Calculated properties

According to r2SCAN meta-GGA, α-cobalt metal (space group P6₃/mmc) has a unit cell volume (2 atoms) of 21.28 Å³.